Task: estimate the r²SCAN+rVV10 result for GaTi$_{4}$C$_{3}$ MAX phase (partner: Ru(0001)).
Answer: DFT (r2SCAN+rVV10) work of adhesion to the ruthenium (0001) surface 5.50 J/m² and wetting ratio W$_{ad}$/2γ with Ru(0001) (r²SCAN+rVV10) 0.85